Simulation summary

r²SCAN run on V2Fe5SiB2 (space group P4/mbm) finished: EFG tensor eigenvalue V_zz for V = 3.66 ×10²¹ V/m², asymmetry parameter of the electric field gradient at V = 0.27, absolute value of eQV_zz/h at the vanadium nucleus = 4.60 MHz, max. NQR freq. (V) = 0.979 MHz, EFG tensor eigenvalue V_zz for Si = 1.93 ×10²¹ V/m², asymmetry parameter of the electric field gradient at Si = 0.02
r²SCAN run on ZrFe2P2 (space group P-3m1, #164) finished: EFG tensor eigenvalue V_zz for P = 1.40 ×10²¹ V/m², asymmetry parameter of the electric field gradient at P = 0.28
r²SCAN+U run on Sr2CoRhO6 (space group C2/m, #12) finished: EFG tensor eigenvalue V_zz for Sr = -2.66 ×10²¹ V/m², asymmetry parameter of the electric field gradient at Sr = 0.35, absolute value of eQV_zz/h at the strontium nucleus = 19.6 MHz, max. NQR freq. (Sr) = 3.24 MHz, EFG tensor eigenvalue V_zz for Co = 12.1 ×10²¹ V/m², asymmetry parameter of the electric field gradient at Co = 0.12
r²SCAN run on Ba2ScIrO6 (space group Fm-3m, #225) finished: EFG tensor eigenvalue V_zz for Ba = 0.00 ×10²¹ V/m², EFG tensor eigenvalue V_zz for Sc = 0.00 ×10²¹ V/m², EFG tensor eigenvalue V_zz for Ir = 0.00 ×10²¹ V/m², EFG tensor eigenvalue V_zz for O = 8.00 ×10²¹ V/m², asymmetry parameter of the electric field gradient at O = 0.00, absolute value of eQV_zz/h at the oxygen nucleus = 4.96 MHz
r²SCAN+rVV10 run on Cs6MnTe4 (space group P6_3mc, #186) finished: EFG tensor eigenvalue V_zz for Mn = 0.191 ×10²¹ V/m², asymmetry parameter of the electric field gradient at Mn = 0.00, absolute value of eQV_zz/h at the manganese nucleus = 1.53 MHz, max. NQR freq. (Mn) = 0.458 MHz
r²SCAN run on Sr2TiSnO6 (space group Fm-3m, #225) finished: EFG tensor eigenvalue V_zz for Sr = 0.00 ×10²¹ V/m², EFG tensor eigenvalue V_zz for Ti = 0.00 ×10²¹ V/m², EFG tensor eigenvalue V_zz for Sn = 0.00 ×10²¹ V/m², EFG tensor eigenvalue V_zz for O = 5.44 ×10²¹ V/m², asymmetry parameter of the electric field gradient at O = 0.00, absolute value of eQV_zz/h at the oxygen nucleus = 3.37 MHz
r²SCAN+rVV10 run on Pb3(AsO4)Br3 (space group R3m) finished: EFG tensor eigenvalue V_zz for Pb = -14.8 ×10²¹ V/m², asymmetry parameter of the electric field gradient at Pb = 0.46, EFG tensor eigenvalue V_zz for As = 6.69 ×10²¹ V/m², asymmetry parameter of the electric field gradient at As = 0.00, absolute value of eQV_zz/h at the arsenic nucleus = 50.3 MHz, max. NQR freq. (As) = 25.2 MHz
r²SCAN run on NiRh7 (space group Fm-3m, #225) finished: EFG tensor eigenvalue V_zz for Ni = 0.00 ×10²¹ V/m²
r²SCAN+rVV10 run on Ba3P2O (space group Pbam, #55) finished: EFG tensor eigenvalue V_zz for O = -4.36 ×10²¹ V/m², asymmetry parameter of the electric field gradient at O = 0.03, absolute value of eQV_zz/h at the oxygen nucleus = 2.70 MHz, max. NQR freq. (O) = 0.810 MHz
r²SCAN run on phosphorus oxynitride (PON) (space group P3_2, #145) finished: EFG tensor eigenvalue V_zz for N = 6.49 ×10²¹ V/m², asymmetry parameter of the electric field gradient at N = 0.31, absolute value of eQV_zz/h at the nitrogen nucleus = 3.21 MHz, max. NQR freq. (N) = 2.66 MHz
r²SCAN run on CaLaIr2Zn (space group Imm2) finished: EFG tensor eigenvalue V_zz for Ca = -3.73 ×10²¹ V/m², asymmetry parameter of the electric field gradient at Ca = 0.84, absolute value of eQV_zz/h at the calcium nucleus = 3.68 MHz, max. NQR freq. (Ca) = 0.728 MHz, EFG tensor eigenvalue V_zz for La = -12.9 ×10²¹ V/m², asymmetry parameter of the electric field gradient at La = 0.51
r²SCAN+rVV10 run on FrYTe4 (space group P4/nbm) finished: EFG tensor eigenvalue V_zz for Fr = -16.6 ×10²¹ V/m², asymmetry parameter of the electric field gradient at Fr = 0.00, EFG tensor eigenvalue V_zz for Y = 2.03 ×10²¹ V/m², asymmetry parameter of the electric field gradient at Y = 0.00, EFG tensor eigenvalue V_zz for Te = 71.9 ×10²¹ V/m², asymmetry parameter of the electric field gradient at Te = 0.19
r²SCAN run on La3Pt4Zn4 (space group Immm) finished: EFG tensor eigenvalue V_zz for Zn = -2.30 ×10²¹ V/m², asymmetry parameter of the electric field gradient at Zn = 0.40, absolute value of eQV_zz/h at the zinc nucleus = 6.78 MHz, max. NQR freq. (Zn) = 1.97 MHz
r²SCAN run on Cs5Au4I (space group P4/mmm, #123) finished: EFG tensor eigenvalue V_zz for I = 6.26 ×10²¹ V/m², asymmetry parameter of the electric field gradient at I = 0.00, absolute value of eQV_zz/h at the iodine nucleus = 104 MHz, max. NQR freq. (I) = 31.3 MHz
r²SCAN run on Y2TiNbSi2 (space group P-4m2, #115) finished: EFG tensor eigenvalue V_zz for Y = -3.31 ×10²¹ V/m², asymmetry parameter of the electric field gradient at Y = 0.03, EFG tensor eigenvalue V_zz for Ti = 1.28 ×10²¹ V/m², asymmetry parameter of the electric field gradient at Ti = 0.00, absolute value of eQV_zz/h at the titanium nucleus = 7.66 MHz, max. NQR freq. (Ti) = 1.64 MHz
r²SCAN run on Mg3HfZr (space group P6_3mc, #186) finished: EFG tensor eigenvalue V_zz for Hf = 8.34 ×10²¹ V/m², asymmetry parameter of the electric field gradient at Hf = 0.00, absolute value of eQV_zz/h at the hafnium nucleus = 679 MHz, max. NQR freq. (Hf) = 146 MHz, EFG tensor eigenvalue V_zz for Zr = -0.80 ×10²¹ V/m², asymmetry parameter of the electric field gradient at Zr = 0.00